Computed values

[r²SCAN] filled skutterudite BaFe4Sb12: unit cell volume (Z = 2) = 792.2 Å³, volume per atom = 23.30 Å³
[r²SCAN] PtCu5Au4 in P4/mmm, No. 123: unit cell volume = 142.9 Å³, number of formula units Z = 1
[PET-MAD-S 1.6 (machine-learned potential)] In2AlP2As in P3m1, No. 156: unit-cell volume = 148.6 Å³, number of formula units Z = 1, volume per atom = 24.77 Å³
[PET-MAD-S 1.6 (machine-learned potential)] GeScInTe4 in Cccm, No. 66: unit cell volume (Z = 4) = 846.7 Å³
[GGA-PBEsol] Ti2Ru5Ir in Amm2, No. 38: unit-cell volume = 221.3 Å³, number of atoms in the cell = 16
[r²SCAN] Sr2Ag2In3 in C2/m: cell volume V (14 atoms) = 377.9 Å³
[PET-OMAD-S (machine-learned potential)] Pt3PdSi4 in Pm, No. 6: unit cell volume (Z = 1) = 118.3 Å³
[r2SCAN+rVV10] C12H7N2O7Pr in Cc, No. 9: volume of the unit cell = 1162 Å³, number of atoms in the cell = 116
[r2SCAN+SOC] Ag3AuSe2 in R32: unit cell volume (hexagonal axes) = 400.9 Å³, number of formula units Z = 3
[GGA-PBEsol] PdGaCl6 in P-1, No. 2: unit cell volume (Z = 1) = 167.8 Å³
[PET-OMat-S (machine-learned potential)] permingeatite (Cu3SbSe4): unit-cell volume (16 atoms) = 372.5 Å³
[r2SCAN+rVV10] LiAgIn2Te4 in I-42m, No. 121: cell volume V (Z = 2) = 525.1 Å³